| formula | space group | functional | result |
|---|---|---|---|
| orthorhombic Ti3AgC (titanium silver carbide) | Cmcm, #63 | r²SCAN | average volume per atom 14.8 Å3/atom |
| rhombohedral Cd3S2Se | R3m, #160 | N12 | C33 91.15 GPa; C44 13.57 GPa; νH 0.359; speed of sound (longitudinal, polycrystalline) 3.907 km s⁻¹; shear sound speed (polycrystalline) 1.833 km s⁻¹; θD from elastic constants 207.3 K |